monoclinic Cu2NbO4F in C2, No. 5 by r2SCAN => volume of the conventional unit cell (Z = 20) 2013 Å³